crystal & space group & theory & result \\
\hline
trigonal InGaP2 & P3m1 & DFT (PBE) & volume of the unit cell 94.44 Å³; number of formula units Z 1 \\
triclinic Ca3Al3N5 & P-1 & r2SCAN+rVV10 & cell volume V 288.2 Å³; number of formula units Z 2 \\